Simulation summary

ordered InAs$_{0.25}$P$_{0.75}$ in Amm2 | r²SCAN+rVV10 | energy spacing of the two uppermost valence bands: 0.00 eV